{"formula": "CaMg2P2", "sg": "#164", "xc": "DFT (PBEsol)", "volume [Å^3/atom]": 21.2}
{"formula": "ScSbS3", "sg": "#62", "xc": "r2SCAN+rVV10", "volume [Å^3/atom]": 23.0}
{"formula": "Rb6BaSi8O20", "sg": "P4/mbm", "xc": "r2SCAN meta-GGA", "volume [Å^3/atom]": 16.0}
{"formula": "SrGeNb2O8", "sg": "C2/m", "xc": "HSE06 hybrid DFT", "volume [Å^3/atom]": 15.3}
{"formula": "LiBa4IrW2O12", "sg": "#123", "xc": "r2SCAN+U", "volume [Å^3/atom]": 13.3}
{"formula": "SrMgAg2In2", "sg": "P-3m1", "xc": "r2SCAN+SOC", "volume [Å^3/atom]": 24.8}
{"formula": "Ba8Pd4Sc3O18", "sg": "#221", "xc": "r2SCAN meta-GGA", "volume [Å^3/atom]": 16.6}
{"formula": "LaAlSe2", "sg": "#8", "case": "at 1.5 gigapascals", "xc": "DFT (PBEsol)", "volume [Å^3/atom]": 23.4}
{"formula": "Zr5Zn3In", "sg": "#193", "xc": "r2SCAN meta-GGA", "volume [Å^3/atom]": 19.9}
{"formula": "Ti3TaIn2", "sg": "#123", "case": "at 2.5 gigapascals", "xc": "LAK", "volume [Å^3/atom]": 19.0}
{"formula": "Mg2SeTe", "sg": "P4/mmm", "xc": "LAK", "volume [Å^3/atom]": 24.1}
{"formula": "Zn2ZrTiO6", "sg": "R3", "xc": "r2SCAN meta-GGA", "volume [Å^3/atom]": 10.9}
{"formula": "C19H15NO5", "sg": "#2", "xc": "r2SCAN+rVV10", "volume [Å^3/atom]": 9.4}
{"formula": "Zr4NS", "sg": "#109", "xc": "MACE-MPA-0 (machine-learned potential)", "volume [Å^3/atom]": 18.6}
{"formula": "YScO2(O2)", "sg": "P2/c", "xc": "r2SCAN meta-GGA", "volume [Å^3/atom]": 11.7}
{"formula": "ScAlSiO5", "sg": "P-1", "xc": "r2SCAN meta-GGA", "volume [Å^3/atom]": 10.8}
{"formula": "Mg2NiSn", "sg": "#216", "xc": "r2SCAN+rVV10", "volume [Å^3/atom]": 17.1}
{"formula": "SrTi3SiN2", "sg": "#129", "xc": "r2SCAN meta-GGA", "volume [Å^3/atom]": 15.7}
{"formula": "Hf4TiZn5", "sg": "P4/mmm", "xc": "r2SCAN meta-GGA", "volume [Å^3/atom]": 17.2}
{"formula": "Pb5S2Se2Te", "sg": "#160", "xc": "r2SCAN+rVV10", "volume [Å^3/atom]": 28.8}
{"formula": "Li2InScSSe3", "sg": "#1", "xc": "HSE06 hybrid DFT", "volume [Å^3/atom]": 25.5}
{"formula": "Ag4InSn3Sb4", "sg": "Pm", "xc": "AM05", "volume [Å^3/atom]": 23.1}
{"formula": "Zn2FeSbO6", "sg": "#146", "xc": "r2SCAN+U", "volume [Å^3/atom]": 10.7}
{"formula": "antiperovskite Y3AlC", "xc": "r2SCAN meta-GGA", "volume [Å^3/atom]": 23.3}